r2SCAN + SOC run on Sr3AlO4F (No. 140), mobile electrons finished: thermopower at 300 K for a doping level of 1e+18 cm⁻³ = -383 μV/K, thermopower at 300 K for a doping level of 1e+19 cm⁻³ = -194 μV/K, thermopower at 300 K for a doping level of 1e+20 cm⁻³ = -59 μV/K
PBEsol run on SrCuCrS3 (No. 63), up-up-down magnetic order finished: magnetization M = 0.2 μB per atom